Computed values

compound  symmetry  functional  result
DyY3Fe4Si4  P4mm  DFT-PBE  volume of the unit cell (12 atoms) 212.2 Å³; volume per atom 17.68 Å³
Na4SnSe4  P-42_1c  r2SCAN+rVV10  volume of the conventional unit cell (18 atoms) 475.2 Å³
LuMgPO  R-3m  DFT-PBEsol  cell volume V (hexagonal axes, Z = 6) 400.0 Å³
HfGeO4  I41/a  DFT-r2SCAN  unit cell volume (24 atoms) 247.9 Å³
SrAl2ZrO6  R32  DFT-PBEsol  cell volume (hexagonal axes) 305.6 Å³; number of formula units Z 3
NaTi2Ni6O13  R-3  PBE+U  unit cell volume (hexagonal axes) 713.5 Å³; number of formula units Z 3
GaAl3NAs3  R3m  DFT-r2SCAN  unit cell volume (hexagonal axes) 476.1 Å³; number of atoms in the cell 24
CdGa4P4Te  R3m  r2SCAN+D3(BJ)-ATM  unit cell volume (hexagonal axes) 670.2 Å³; number of formula units Z 3